DFT results

* Mo1 S6 W2 (P6_3/mcm): r2SCAN+rVV10 volume of the unit cell 329.4 Å³, number of formula units Z 2, volume per atom 18.30 Å³
* Br1 O4 Y3 (Cmcm): DFT (r2SCAN) cell volume 553.6 Å³, number of formula units Z 4, volume per atom 17.30 Å³
* Cu2 Mg1 S1 Si1 Te3 (Cm): DFT (r2SCAN) conventional cell volume 403.3 Å³, number of formula units Z 2, volume per atom 25.21 Å³
* Ba2 Bi2 Ca1 Cu1 F14 (C2/c): r2SCAN+U volume of the conventional unit cell (Z = 4) 1250 Å³
* Al1 Mo1 Os2 (Fm-3m): DFT-LDA unit-cell volume (16 atoms) 224.2 Å³
* VFe2CoN (Pmmm): DFT (PBEsol) (remark: doubtful) unit cell volume (Z = 1) 51.55 Å³
* A15 Nb3Al (Pm-3n): r2SCAN0 cell volume V (8 atoms) 139.3 Å³, volume per atom 17.41 Å³
* Bi2Sb2Te3 (R-3m): r2SCAN+rVV10 cell volume (hexagonal axes) 701.2 Å³, number of atoms in the cell 21
* Al1 Ga1 N2 (P3m1): DFT (PBEsol) unit cell volume (4 atoms) 43.68 Å³
* Ni1 Pt3 (P6_3/mmc): DFT (r2SCAN) cell volume 115.6 Å³, number of formula units Z 2
* Al1 B1 Ga3 N5 (R3m): DFT (PBEsol) unit-cell volume (hexagonal axes, Z = 3) 303.9 Å³
* C1 Mg2 N1 V4 (P-3m1): mBEEF cell volume V (Z = 1) 102.9 Å³